When the RhIrS3(010) surface (space group Pca2_1, #29) is calculated with r²SCAN+rVV10, the surface ionization potential is 5.31 eV.
We ran HSE06 hybrid DFT on the cadmium vacancy in Cd8Te7Se (space group F-43m, #216) (site 16e at 0.62 0.62 0.62) and found that its E(+2/0) - E_VBM is 0.30 eV, its E_CBM - E(+2/0) is 1.10 eV, its E(0/−1) - E_VBM is 0.43 eV, its E_CBM - E(0/−1) is 0.97 eV, its E(−1/−2) - E_VBM is 0.51 eV and its E_CBM - E(−1/−2) is 0.89 eV.
When K4MgBr6 (space group R-3c, #167) (at 300 K) is calculated with r²SCAN+rVV10, the single-grain lattice thermal conductivity κl (a axis, 100 nm grain) is 0.41 W m⁻¹ K⁻¹, the single-grain lattice thermal conductivity κl (b axis, 100 nm grain) is 0.41 W m⁻¹ K⁻¹ and the lattice thermal conductivity along the c axis within a single 100 nm grain is 0.56 W m⁻¹ K⁻¹.
We ran HSE06 hybrid DFT on Y6WS12 (space group R-3) (-2.4% biaxial strain in the (0001) plane, other dimensions held) and found that its calculated lowest direct band-gap energy E_dir is 1.445 eV, its direction-averaged hole mass mh (harmonic mean) is 0.617 m_e, its E_strained − E_unstrained is 15.52 meV per atom and its mean biaxial stress (tension positive) is -4.599 GPa.